DFT results

At the r2SCAN level, Bi2Pt2O7 (space group Fd-3m) shows a formation energy of -1.0 eV per atom.